DFT results

## La2RuRh3As4 (P-4m2)
r²SCAN results
elastic tensor component C11: 222 GPa
elastic tensor component C12: 103 GPa
elastic tensor component C13: 112 GPa
elastic tensor component C33: 223 GPa
elastic tensor component C44: 71.9 GPa
elastic tensor component C66: 62.8 GPa

## CrPS3 (Pnma)
r2SCAN+rVV10 results
elastic tensor component C44: 20.3 GPa
elastic tensor component C55: 16.9 GPa
elastic tensor component C66: 33.3 GPa

## LiEu3O4 (Pnma)
r²SCAN results
elastic tensor component C44: 54.9 GPa
elastic tensor component C55: 54.8 GPa
elastic tensor component C66: 50.8 GPa

## Ti45Se16 (C2/m)
r²SCAN results
elastic tensor component C46: 4.6 GPa

## Gd5Y11O24 (P1)
r²SCAN results
elastic tensor component C44: 65.8 GPa
elastic tensor component C55: 59.6 GPa
elastic tensor component C66: 59.6 GPa
elastic tensor component C14: -0.3 GPa
elastic tensor component C15: 0.0 GPa
elastic tensor component C16: -0.3 GPa

## LaNiGe3 (I4mm)
r²SCAN results
elastic tensor component C11: 162 GPa
elastic tensor component C12: 74.5 GPa
elastic tensor component C13: 62.3 GPa
elastic tensor component C33: 167 GPa
elastic tensor component C44: 54.3 GPa
elastic tensor component C66: 55.9 GPa

## TlCd(NO2)3 (R3)
r²SCAN results
elastic tensor component C11: 55.1 GPa
elastic tensor component C12: 28.2 GPa
elastic tensor component C13: 29.0 GPa
elastic tensor component C33: 48.9 GPa
elastic tensor component C44: 19.3 GPa
elastic tensor component C14: 5.4 GPa

## manganese tungstate (MnWO4) (C2/c)
r2SCAN+U results
elastic tensor component C44: 54.8 GPa
elastic tensor component C55: 66.7 GPa
elastic tensor component C66: -3.2 GPa
elastic tensor component C15: 10.8 GPa
elastic tensor component C25: -4.6 GPa
elastic tensor component C35: -4.2 GPa

## BaInGeF (P4/nmm)
r2SCAN+rVV10 results
elastic tensor component C11: 96.9 GPa
elastic tensor component C12: 32.5 GPa
elastic tensor component C13: 32.9 GPa
elastic tensor component C33: 57.4 GPa
elastic tensor component C44: 21.8 GPa
elastic tensor component C66: 28.0 GPa

## SrPt4Au8 (I4/mmm)
r²SCAN results
elastic tensor component C11: 217 GPa
elastic tensor component C12: 87.8 GPa
elastic tensor component C13: 116 GPa
elastic tensor component C33: 185 GPa
elastic tensor component C44: 41.4 GPa
elastic tensor component C66: 11.0 GPa

## K4MnBr6 (R-3c)
r2SCAN+U+rVV10 results
elastic tensor component C11: 31.0 GPa
elastic tensor component C12: 12.8 GPa
elastic tensor component C13: 10.7 GPa
elastic tensor component C33: 37.0 GPa
elastic tensor component C44: 11.6 GPa
elastic tensor component C14: 0.4 GPa

## Nb6GaGe (Pm-3)
r²SCAN results
elastic tensor component C11: 270 GPa
elastic tensor component C12: 133 GPa
elastic tensor component C44: 48.1 GPa